Calculated properties

monoclinic Ti5SnC6 [C2/m] / PBE / unit cell volume (24 atoms): 257.8 Å³ / volume per atom: 10.74 Å³
cubic CaFe7O12 [Im-3] / optPBE-vdW (remark: not the ground state) / unit cell volume: 375.9 Å³ / number of atoms in the cell: 40
cubic Na2CdPb [F-43m] / r2SCAN / unit cell volume (16 atoms): 398.4 Å³
antifluorite Rb2Te [Fm-3m] / r2SCAN / unit cell volume: 626.8 Å³ / number of formula units Z: 4
rhombohedral Au5Sb [R32] / PET-OMat-S (machine-learned potential) / unit cell volume (hexagonal axes): 345.1 Å³ / number of formula units Z: 3
YCuZn [P-62m] / r2SCAN / unit cell volume (9 atoms): 167.0 Å³
Ba2In4Sn3Ge [P-4m2] / r2SCAN / unit cell volume: 305.9 Å³ / number of formula units Z: 1
tetragonal MgLaNO [P4/mmm] / vdW-DF3-opt1 / unit cell volume: 60.87 Å³ / number of formula units Z: 1
triclinic lithium metaniobate (LiNbO3) [P-1] / PET-MAD-S 1.6 (machine-learned potential) / unit cell volume: 122.2 Å³ / number of formula units Z: 2 / volume per atom: 12.22 Å³
hexagonal MgAlB4 [P6/mmm] / r2SCAN / unit cell volume (6 atoms): 53.22 Å³ / volume per atom: 8.870 Å³
hexagonal Be5Hf [P6/mmm] / LDA / unit cell volume (6 atoms): 58.04 Å³
tetragonal AuPd2In [I4/mmm] / mBEEF / unit cell volume: 131.1 Å³ / number of formula units Z: 2